crystal & space group & case & functional & result \\
\hline
orthorhombic ZrZnInAl & Pmmm, no. 47 & element: Zr & PBEsol, harmonic & ratio of the lowest phonon gap's upper edge to its lower (1 if there is no gap) by PBEsol 1; zero-point energy by PBEsol 31.3 meV per atom; vibrational entropy at 298 K by PBEsol 131.6 J/(mol K); mean frequency of Zr's vibrations by PBEsol 174 cm⁻¹; mean force constant of Zr by PBEsol 177 N/m; root-mean-square displacement of Zr along one axis at 0 K by PBEsol 0.0346 Å \\
tetragonal Ta2N3 & P-4m2, no. 115 & element: N, at: M & PBEsol, harmonic & ratio of the lowest phonon gap's upper edge to its lower (1 if there is no gap) by PBEsol 1.58; zero-point energy by PBEsol 77.7 meV per atom; vibrational entropy at 298 K by PBEsol 83.0 J/(mol K); harmonic heat capacity at 298 K by PBEsol 87.5 J/(mol K); lowest phonon at M (negative if imaginary) by PBEsol 147 cm⁻¹; mean frequency of N's vibrations by PBEsol 578 cm⁻¹ \\
half-Heusler MgAuSn & F-43m, no. 216 & - & PBEsol, harmonic & ratio of the lowest phonon gap's upper edge to its lower (1 if there is no gap) by PBEsol 1.07; zero-point energy by PBEsol 25.3 meV per atom; vibrational entropy at 298 K by PBEsol 117.9 J/(mol K) \\
orthorhombic Zr5TiO2 & P2221, no. 17 & - & PBEsol, harmonic & ratio of the lowest phonon gap's upper edge to its lower (1 if there is no gap) by PBEsol 1.45; zero-point energy by PBEsol 44.1 meV per atom; vibrational entropy at 298 K by PBEsol 214.4 J/(mol K) \\
Ba4Bi2O & I4mm & element: Ba & PBEsol, harmonic & ratio of the lowest phonon gap's upper edge to its lower (1 if there is no gap) by PBEsol 1.23; zero-point energy by PBEsol 17.6 meV per atom; vibrational entropy at 298 K by PBEsol 346.5 J/(mol K); mean frequency of Ba's vibrations by PBEsol 75 cm⁻¹; mean force constant of Ba by PBEsol 53 N/m; root-mean-square displacement of Ba along one axis at 0 K by PBEsol 0.0438 Å \\
hexagonal Tl2ThF6 & P-62m, no. 189 & - & PBEsol, harmonic & ratio of the lowest phonon gap's upper edge to its lower (1 if there is no gap) by PBEsol 1.07; zero-point energy by PBEsol 33.4 meV per atom; vibrational entropy at 298 K by PBEsol 332.1 J/(mol K); harmonic heat capacity at 298 K by PBEsol 207.0 J/(mol K) \\
rhombohedral ScTiN2 & R-3m, no. 166 & - & PBEsol, harmonic & ratio of the lowest phonon gap's upper edge to its lower (1 if there is no gap) by PBEsol 1.12; zero-point energy by PBEsol 74.1 meV per atom; vibrational entropy at 298 K by PBEsol 57.2 J/(mol K) \\
PdH & Fm-3m & - & PBEsol, harmonic & ratio of the lowest phonon gap's upper edge to its lower (1 if there is no gap) by PBEsol 1; zero-point energy by PBEsol 44.5 meV per atom; vibrational entropy at 298 K by PBEsol 56.4 J/(mol K); harmonic heat capacity at 298 K by PBEsol 43.6 J/(mol K) \\
cubic Rb2MnF6 & - & - & PBEsol, harmonic & ratio of the lowest phonon gap's upper edge to its lower (1 if there is no gap) by PBEsol 1.65; zero-point energy by PBEsol 46.4 meV per atom; vibrational entropy at 298 K by PBEsol 286.2 J/(mol K); harmonic heat capacity at 298 K by PBEsol 190.8 J/(mol K); frequency of the octahedra's tilt by PBEsol (negative if imaginary) 61 cm⁻¹ \\
cubic Ra2Pt & Fm-3m, no. 225 & - & PBEsol, harmonic & ratio of the lowest phonon gap's upper edge to its lower (1 if there is no gap) by PBEsol 1; zero-point energy by PBEsol 10.6 meV per atom; vibrational entropy at 298 K by PBEsol 178.2 J/(mol K) \\
hexagonal Zr6NiAl2 & P-62m, no. 189 & - & PBEsol, harmonic & ratio of the lowest phonon gap's upper edge to its lower (1 if there is no gap) by PBEsol 1.06; zero-point energy by PBEsol 30.9 meV per atom; vibrational entropy at 298 K by PBEsol 304.2 J/(mol K); harmonic heat capacity at 298 K by PBEsol 211.5 J/(mol K) \\
tetragonal CrGe2 & I4/mmm, no. 139 & element: Ge & PBEsol, harmonic & ratio of the lowest phonon gap's upper edge to its lower (1 if there is no gap) by PBEsol 1; zero-point energy by PBEsol 37.6 meV per atom; vibrational entropy at 298 K by PBEsol 83.4 J/(mol K); harmonic heat capacity at 298 K by PBEsol 68.7 J/(mol K); mean frequency of Ge's vibrations by PBEsol 185 cm⁻¹; root-mean-square displacement of Ge along one axis at 298 K by PBEsol 0.066 Å \\
cubic ScNbOs2 & Fm-3m, no. 225 & - & PBEsol, harmonic & ratio of the lowest phonon gap's upper edge to its lower (1 if there is no gap) by PBEsol 1.22; zero-point energy by PBEsol 35.5 meV per atom; vibrational entropy at 298 K by PBEsol 119.2 J/(mol K) \\
orthorhombic LuPtSn & Pnma, no. 62 & element: Sn & PBEsol, harmonic & ratio of the lowest phonon gap's upper edge to its lower (1 if there is no gap) by PBEsol 1.18; zero-point energy by PBEsol 20.4 meV per atom; vibrational entropy at 298 K by PBEsol 131.7 J/(mol K); mean frequency of Sn's vibrations by PBEsol 146 cm⁻¹; mean force constant of Sn by PBEsol 168 N/m; root-mean-square displacement of Sn along one axis at 0 K by PBEsol 0.0354 Å \\
hexagonal La3SbSe2 & P63/mmc, no. 194 & - & PBEsol, harmonic & ratio of the lowest phonon gap's upper edge to its lower (1 if there is no gap) by PBEsol 1; zero-point energy by PBEsol 22.2 meV per atom; vibrational entropy at 298 K by PBEsol 243.6 J/(mol K) \\
CsCl-type LiAg & Pm-3m & - & PBEsol, harmonic & ratio of the lowest phonon gap's upper edge to its lower (1 if there is no gap) by PBEsol 3.1; zero-point energy by PBEsol 39.0 meV per atom; vibrational entropy at 298 K by PBEsol 68.0 J/(mol K); harmonic heat capacity at 298 K by PBEsol 44.4 J/(mol K) \\